DFT results

Compound, Space group, Case, Theory, Remark, Result
BaZn3P3, Pm-3n, -, r2SCAN, -, elastic stiffness constant C11 77.9 GPa; elastic stiffness constant C12 62.8 GPa; elastic stiffness constant C44 19.2 GPa
B4HfY, P6/mmm, 2/2 superlattice, r2SCAN, -, bulk resistivity at room temperature 14.0 μΩ cm
Pd(001) on HfO2(−111) (baddeleyite structure), -, -, r2SCAN+rVV10, -, separation between the metal and substrate slabs 1.62 Å
CrKS2, P-3m1, "(10-10) facet, slab thickness = 6.2 Å", PBEsol, -, magnetization M 0.75 μB/atom
In3PO4, P63, Cd on In's site, r2SCAN with HSE06 band edges, further charges may be stable, number of unpaired electrons in the 0 charge state 1; number of unpaired electrons in the -1 charge state 0.00
Y5Ta2O12, C2/m, -, r2SCAN, -, real permittivity ε′ at 633 nm 3.7; ε″(633 nm) 0.04
F7Sr2V, P21/c, -, r2SCAN+U, -, formation energy -3.86 eV atom⁻¹
SrY2F8, P4/mmm, "O substituting for F, 1 in 24", PBEsol, -, cell spin magnetic moment 1 μB; max. atomic spin moment ms 0.848 μB
HgCdTe2, Pbcn, -, r2SCAN+rVV10, -, B0 21 GPa
Zn2GaPN4, I-4, V on P's site, "r2SCAN, against HSE06's band edges", -, acceptor ionization energy ΔEA from the valence band edge 3.35 eV; depth of the defect's deepest level from the nearer band edge 0.53 eV; peak emission energy Eem of the defect 2.76 eV; classical capture barrier 3.26 eV
RhTa4V3, P4/mmm, -, r2SCAN, -, DOS at the Fermi level 0.91 per eV per atom
CoNiSb2YZr, R3m, -, r2SCAN, -, cell volume per atom 19.8 A^3/atom
AlCaO5Ta, C2/c, "N-for-O substitution, Wyckoff 4e, x = 0, y = 0.07, z = 0.25", r2SCAN with HSE06 band edges, further charges may be stable, charge-state transition level (+3/+2) referenced to the VBM 1.38 eV; charge-state transition level (+3/+2) under the CBM 4.16 eV; charge-state transition level (+2/0) referenced to the VBM 1.77 eV; charge-state transition level (+2/0) under the CBM 3.77 eV; charge-state transition level (0/−1) referenced to the VBM 2.22 eV; charge-state transition level (0/−1) under the CBM 3.33 eV
CdCeK2S4, P2/m, -, HSE06, -, calculated minimum direct energy gap 2.13 eV; calculated electronic band gap Eg with SOC included 1.77 eV; calculated min. direct gap (incl. SOC) 2.01 eV
Hf3In2Zr2, C2/m, -, r2SCAN, -, "number of 5p electrons per indium atom in filled states 2.4; indium 5p band centre (filled states only, Fermi level at zero) -2.45 eV"
Fe3CoB2, Fmm2, -, r2SCAN, -, min. optical phonon freq. at Γ (imag. as negative) 87.74 1/cm